crystal  space group  theory  remark  result
Ba2La2CuAgO8  #38  r2SCAN meta-GGA  -  cell volume 414.1 Å³; number of formula units Z 2; volume per atom 14.79 Å³
In4Sb3As  #156  MS0  -  cell volume (8 atoms) 266.2 Å³; volume per atom 33.28 Å³
NiCu4Al5  #8  DFT (PBE)  -  cell volume (20 atoms) 277.2 Å³; volume per atom 13.86 Å³
Zr7N4O8  #2  SevenNet-l3i5 (machine-learned potential)  -  cell volume (Z = 1) 241.9 Å³
PbSn4O10  #136  r²SCAN+rVV10  -  cell volume (30 atoms) 370.8 Å³
La3ZnIn2  #164  MACE-MPA-0 (machine-learned potential)  -  cell volume (12 atoms) 355.8 Å³
Ca5Pt2  #15  r2SCAN meta-GGA  -  cell volume (Z = 4) 812.5 Å³
GeC7  #38  PET-OMat-S (machine-learned potential)  -  cell volume 116.5 Å³; number of atoms in the cell 16
Ta3TiCo2  #42  PET-OMAD-S (machine-learned potential)  -  cell volume 355.8 Å³; number of formula units Z 4; volume per atom 14.83 Å³
NaLiTiF6  #149  DFT (PBEsol)  -  cell volume 104.1 Å³; number of formula units Z 1; volume per atom 11.56 Å³
RhCuZn2Sb2  #122  r²SCAN+rVV10  -  cell volume (Z = 4) 438.2 Å³; volume per atom 18.26 Å³
CdCl2  #166  r²SCAN+D4  -  cell volume (hexagonal axes) 225.8 Å³; number of formula units Z 3
HfCl4  #13  PBE+D3(BJ)  doubtful  cell volume (Z = 2) 272.8 Å³
Li6AsSb  P-6m2  DFT (PBEsol)  -  cell volume 140.2 Å³; number of atoms in the cell 8
NaLuSb2O6  #146  r2SCAN meta-GGA  doubtful: two programs disagree under PBEsol  cell volume (hexagonal axes, Z = 3) 435.3 Å³
Ca2Y2Se5  #166  r²SCAN+rVV10  -  cell volume (hexagonal axes) 736.3 Å³; number of atoms in the cell 27
PbTa2S7  #12  r²SCAN+rVV10  -  cell volume (40 atoms) 797.6 Å³
Cd3PAs  #25  PET-OMAD-S (machine-learned potential)  -  cell volume 120.7 Å³; number of atoms in the cell 5
K2NiI6  #225  r²SCAN+rVV10  -  cell volume (36 atoms) 1284 Å³
AuAlO3  #15  DFT (PBE)  -  cell volume 240.0 Å³; number of atoms in the cell 20; volume per atom 12.00 Å³
BaGe  #63  r2SCAN meta-GGA  -  cell volume 264.9 Å³; number of atoms in the cell 8; volume per atom 33.11 Å³
CoPt2  Cmcm  SevenNet-l3i5 (machine-learned potential)  -  cell volume (Z = 4) 171.6 Å³
L12-ordered PtFe3  -  r2SCAN meta-GGA  -  cell volume (4 atoms) 52.44 Å³
Al4P3As  #160  BLYP  -  cell volume (hexagonal axes, 24 atoms) 542.3 Å³; volume per atom 22.60 Å³
rhodochrosite (MnCO3)  -  optB86b-vdW  -  cell volume (hexagonal axes) 305.4 Å³; number of formula units Z 6
Zr6PtIn  #200  HSE06 hybrid DFT  -  cell volume 169.3 Å³; number of atoms in the cell 8
TiSi  #198  MACE-MPA-0 (machine-learned potential)  -  cell volume (Z = 4) 122.4 Å³
Rb6Te2SeS  P3  r2SCAN meta-GGA  -  cell volume (10 atoms) 416.7 Å³; volume per atom 41.67 Å³
CoGa2O5  #12  r²SCAN+U  -  cell volume (32 atoms) 319.0 Å³; volume per atom 9.970 Å³
C12Br8N4S2  #12  r²SCAN+rVV10  -  cell volume (52 atoms) 942.7 Å³
TiV3Pd8  #12  SevenNet-0 (machine-learned potential)  -  cell volume (Z = 2) 357.4 Å³; volume per atom 14.89 Å³
MgZn3S3Te  Amm2  r2SCAN meta-GGA  -  cell volume (16 atoms) 360.5 Å³